Simulation summary

Crystal, Space group, Functional, Result, experiment
francium gold sulfide (FrAuS2), Cmcm, HSE06, computed smallest direct gap 2.41 eV; computed SOC-corrected band gap 2.07 eV; computed spin-orbit-corrected direct band-gap energy 2.42 eV, -
Bi(CO3)F, P-62m, HSE06, computed smallest direct gap 4.89 eV; computed SOC-corrected band gap 4.06 eV; computed spin-orbit-corrected direct band-gap energy 4.06 eV, -
barium indium gallium oxide (Ba2InGaO5), Imma, GW (G0W0 from r2SCAN), computed smallest direct gap 3.38 eV; quasiparticle weight at the valence band maximum 0.78; quasi-particle pole strength at the conduction band bottom 0.84; computed SOC-corrected band gap 3.38 eV; computed spin-orbit-corrected direct band-gap energy 3.38 eV, -
CsEuI2Cl, P4/mbm, HSE06, computed smallest direct gap 3.19 eV; computed SOC-corrected band gap 3.01 eV, -
thallium barium molybdenum fluoride (TlBaMoF6), P-31c, HSE06, computed smallest direct gap 3.09 eV, -
rubidium potassium protactinium sulfide (Rb2KPaS4), P2/m, r2SCAN+rVV10, computed smallest direct gap 1.90 eV; computed SOC-corrected band gap 1.54 eV, -
NaCu(SO4)F, C2/c, r2SCAN+U+rVV10, computed smallest direct gap 2.58 eV, -
dimagnesium silicate, Fddd, HSE06, computed smallest direct gap 6.17 eV; computed SOC-corrected band gap 5.99 eV, "Mg2SiO4 (forsterite, Pnma): band gap = 7.8 eV, band gap = 8.4 eV (single crystal)"
K2ZrS3, Cmcm, HSE06, computed smallest direct gap 2.49 eV; computed SOC-corrected band gap 2.49 eV, -
indium gallium uranium bromide (InGaUBr6), P-31c, HSE06, computed smallest direct gap 2.00 eV, -
magnesium zinc telluride (Mg2ZnTe3), Cc, HSEsol, computed smallest direct gap 2.86 eV; computed SOC-corrected band gap 2.57 eV; calculated density 4.39 g cm⁻³; E_hull (compound itself excluded from the hull) 12 meV/atom, -
C16H11NO3, P-1, r2SCAN+rVV10, computed smallest direct gap 0.93 eV, -
CeSeBr, P2_1/c, HSE06, computed smallest direct gap 3.28 eV, -
LuZrO3F, Pc, r2SCAN, computed smallest direct gap 4.51 eV, -
cobalt iron sulfide (CoFeS4), P2_1/c, HSE06, computed smallest direct gap 0.80 eV, -
strontium tin chloride (SrSn3Cl8), Pm-3m, HSE06, computed smallest direct gap 3.94 eV; computed SOC-corrected band gap 3.42 eV; computed spin-orbit-corrected direct band-gap energy 3.90 eV, -